Calculated properties

NdC₆N₉ (space group Cmcm, orthorhombic) | DFT (r2SCAN) | electron effective mass: 1.40 mₑ
MgZn₂As₂ (space group P3̄m1, trigonal) | DFT (r2SCAN) | electron effective mass: 0.19 mₑ
ZnInGaTe₃S (space group P1, triclinic) | r²SCAN+rVV10 | electron effective mass: 0.23 mₑ
Sr₃Sc₂O₆ (space group I4/mmm, tetragonal) | DFT (r2SCAN) | electron effective mass: 1.30 mₑ
Ag₂PdF₄ (space group I4/mmm, tetragonal) | DFT (r2SCAN) | electron effective mass: 0.84 mₑ
Cd₈S₆TeSe (space group Pm, monoclinic), lattice parameters set to Hg₈S₆TeSe values | DFT (r2SCAN) | electron effective mass: 0.13 mₑ
AlSnSbO6 (space group P-31c) | DFT (r2SCAN) | electron effective mass: 0.28 mₑ
KAgCrO₄ (space group I4̄, tetragonal) | vdW-DF2 | electron effective mass: 1.44 mₑ